We ran PBEsol on HfZrSiGe in Pm and found that its unit-cell volume is 139.7 Å³ and its number of atoms in the cell is 8. We ran HSE06 on C14 Cr<sub>2</sub>Ti and found that its cell volume (12 atoms) is 155.8 Å³. When AlMn<sub>5</sub>BiPbCa<sub>2</sub>O<sub>16</sub> in Pm is calculated with r2SCAN+U+rVV10, the unit cell volume (26 atoms) is 311.5 Å³ and the volume per atom is 11.98 Å³. When Zr<sub>2</sub>Ta in P6/mmm is calculated with SOGGA, the unit cell volume is 60.30 Å³, the number of atoms in the cell is 3 and the volume per atom is 20.10 Å³. We ran r2SCAN+U on RhFe<sub>3</sub>O<sub>6</sub> in Pna2<sub>1</sub> and found that its conventional cell volume (40 atoms) is 431.6 Å³. We ran GFN1-xTB (tight binding) on Ga<sub>2</sub>Al<sub>3</sub>As<sub>4</sub>Bi in R3m and found that its volume of the unit cell (hexagonal axes) is 753.7 Å³ and its number of atoms in the cell is 30. We ran r2SCAN+U on bismuth cobaltate in Pnma and found that its cell volume V is 235.8 Å³ and its number of formula units Z is 4. When RuCo<sub>2</sub>ScB<sub>2</sub> in Cmmm is calculated with PBE, the unit cell volume is 133.0 Å³, the number of atoms in the cell is 12 and the volume per atom is 11.08 Å³. When Mg2SnGeO6 in R3 is calculated with rigid-ion Morse (force field), the unit cell volume (hexagonal axes) is 319.8 Å³ and the number of formula units Z is 3. We ran HSE06+D3(BJ) on bismuth selenide chloride in P6<sub>3</sub>mc and found that its volume of the conventional unit cell (6 atoms) is 169.7 Å³. We ran r2SCAN on Hg2Zn3Cd5S4Se6 in Cm and found that its cell volume V (40 atoms) is 1027 Å³ and its volume per atom is 25.67 Å³. When stannous telluride in P6<sub>3</sub>/mmc is calculated with LDA, the volume of the conventional unit cell (Z = 2) is 124.4 Å³. We ran r2SCAN on cadmium monoxide in P4<sub>2</sub>/mnm and found that its unit cell volume (Z = 4) is 135.8 Å³. We ran PBEsol on AlNi<sub>2</sub>CuTe<sub>4</sub> in I-4 and found that its conventional cell volume is 391.5 Å³ and its number of formula units Z is 2. We ran PBE on dipotassium peroxide in P6<sub>3</sub>/mmc and found that its unit-cell volume (8 atoms) is 151.4 Å³. We ran MACE-MPA-0 (machine-learned potential) on SnRuBa<sub>2</sub>O<sub>6</sub> in P4/mmm and found that its volume of the unit cell (10 atoms) is 141.1 Å³.